Formula & Symmetry & Theory & 4f orbital population per Ce atom (occupied states) & Band center ε_4f − E_VBM of occupied Ce states [eV] & 3p orbital population per Cl atom (occupied states) & Band center ε_3p − E_VBM of occupied Cl states [eV] \\
\hline
CsTl2CeCl6 & P2_1/c & r2SCAN+U & 1.2 & -0.21 & 5.5 & -2.94 \\